Calculated properties

| Formula | Space group | System | Method | Remark | Result |
|---|---|---|---|---|---|
| SrCaSn (001) (Pnma) on top of WSe2 (0001) (P63/mmc) | - | - | r²SCAN+rVV10 | - | separation work 0.578 J m⁻²; shortest distance across the interface 3.02 Å; interface dipole -1.34 eV |
| tetragonal CoNi2Zn (100) | I4/mmm, #139 | film 7.1 angstroms in thickness | SOGGA | doubtful | spin polarization near the Fermi level -77.84 % |
| SrCaGaSn | Amm2 | - | DFT (r2SCAN) | - | Ga 4s orbital occupancy per atom 1.5; band center ε_4s − EF of occupied Ga states -5.77 eV; Ga 4p orbital occupancy per atom 2.8; band center ε_4p − EF of occupied Ga states -1.54 eV; Sn 5s orbital occupancy per atom 1.5; band center ε_5s − EF of occupied Sn states -7.07 eV |
| orthorhombic CaIrIn | Pnma, #62 | - | DFT (r2SCAN) | - | Ir 5d orbital occupancy per atom 8.5; band center ε_5d − EF of occupied Ir states -1.97 eV; In 5s orbital occupancy per atom 1.3; band center ε_5s − EF of occupied In states -5.92 eV; In 5p orbital occupancy per atom 2.2; band center ε_5p − EF of occupied In states -3.00 eV |